Calculated properties

r2SCAN+U run on spinel CoCr2O4 finished: unit cell volume = 582.4 Å³, number of atoms in the cell = 56
DFT-PBEsol run on HgAlSbS (R3m) finished: volume of the unit cell (hexagonal axes, Z = 3) = 326.5 Å³
DFT-PBEsol run on BaCaNi2Si2 (P4mm) finished: conventional cell volume (6 atoms) = 131.5 Å³
MACE-MPA-0+D3(BJ) (machine-learned potential) run on Sc2GaN3 (I4/mmm) finished: unit cell volume (12 atoms) = 129.3 Å³
PBEsol+D3(BJ) run on MgHgS2 (I-42d) finished: cell volume = 376.0 Å³, number of formula units Z = 4, volume per atom = 23.50 Å³
PET-OMat-S (machine-learned potential) run on Mg2Sc2Ag3Zn (P-4m2) finished: cell volume V = 151.8 Å³, number of atoms in the cell = 8
optB88-vdW run on NaH3Se2O6 (P21/c) finished: unit cell volume = 282.0 Å³, number of formula units Z = 2
DFT-PBEsol run on CoRhZnB (P21) finished: volume of the conventional unit cell = 86.42 Å³, number of atoms in the cell = 8
MACE-MPA-0 (machine-learned potential) run on CaCo2AsP (I4mm) (remark: doubtful: it relaxed to a cell whose proportions differ from the given one's by over 8%) finished: cell volume V (10 atoms) = 160.3 Å³, volume per atom = 16.03 Å³
DFT-PBE run on VWCS (R3m) finished: unit cell volume (hexagonal axes) = 148.5 Å³, number of formula units Z = 3, volume per atom = 12.37 Å³
SCAN run on Dy2S3 (Pnma) finished: cell volume = 424.0 Å³, number of atoms in the cell = 20
GFN1-xTB (tight binding) run on TlTi5S8 (C2/m) finished: unit cell volume (Z = 2) = 494.7 Å³
DFT-PBE run on EuBi2O4Br (P4/mmm) finished: unit cell volume (Z = 1) = 146.8 Å³, volume per atom = 18.34 Å³
optB86b-vdW run on AgBiO2 (R-3m) finished: cell volume V (hexagonal axes, 12 atoms) = 221.9 Å³
BEEF-vdW run on NdFeSi3 (Fmm2) finished: volume of the unit cell (20 atoms) = 328.0 Å³, volume per atom = 16.40 Å³
PET-OMat-S+D3(BJ) (machine-learned potential) run on Pb2AlTaO6 (P4/mmm) finished: volume of the conventional unit cell = 123.3 Å³, number of formula units Z = 1
DFT-r2SCAN run on LiCuO2 (C2/m) finished: unit cell volume = 74.40 Å³, number of formula units Z = 2
r2SCAN+U run on Ag3Ni2RhO6 (C2/m) finished: conventional cell volume = 289.2 Å³, number of formula units Z = 2, volume per atom = 12.05 Å³
DFT-PBEsol run on Nb3VS10 (Pm) finished: unit cell volume = 369.2 Å³, number of formula units Z = 1
vdW-DF-C09 run on TiNbRu6 (P4/mmm) finished: unit cell volume = 113.1 Å³, number of atoms in the cell = 8, volume per atom = 14.13 Å³
BLYP run on CdZn3Se4 (P-4m2) finished: volume of the conventional unit cell = 207.2 Å³, number of formula units Z = 1
HSE12s run on Ba2IrGa (R3m) finished: volume of the unit cell (hexagonal axes, Z = 3) = 450.7 Å³
DFT-PBE run on Cd2VCl6 (R-3) finished: unit cell volume (hexagonal axes, 27 atoms) = 769.0 Å³, volume per atom = 28.48 Å³
GFN1-xTB (tight binding) run on Sn (P63/mmc) finished: cell volume = 275.8 Å³, number of atoms in the cell = 8
DFT-r2SCAN run on Cu2W2O7 (P21/c) finished: volume of the unit cell = 596.2 Å³, number of atoms in the cell = 44, volume per atom = 13.55 Å³
r2SCAN+U run on NiRhF6 (R-3) finished: volume of the conventional unit cell (hexagonal axes) = 285.1 Å³, number of atoms in the cell = 24
MS1 run on AgF3 (P6322) finished: cell volume (8 atoms) = 112.0 Å³, volume per atom = 14.00 Å³
PET-OMat-S (machine-learned potential) run on KYS2 (R-3m) finished: volume of the conventional unit cell (hexagonal axes, Z = 3) = 314.2 Å³
DFT-HSE06 run on Ti3VAu2 (Cm) finished: unit cell volume (12 atoms) = 194.9 Å³
BEEF-vdW run on α-GeSe (Pnma) finished: unit cell volume (Z = 4) = 209.5 Å³
DFT-r2SCAN run on YIrIn (P-62m) finished: unit cell volume (9 atoms) = 191.2 Å³
DFT-HSE06 run on Ag3AsS4 (Pmn21) finished: unit-cell volume = 368.8 Å³, number of formula units Z = 2